Computed values

Task: estimate the PBEsol result for rhombohedral In4PSb3 in R3m.
Answer: unit cell volume (hexagonal axes) 773.1 Å³, number of formula units Z 3 and volume per atom 32.21 Å³

Q: What does MACE-MPA-0+D3(BJ) (machine-learned potential) give for GaAlAs2 in Cm?
A: The unit cell volume is 365.2 Å³ and the number of formula units Z is 4.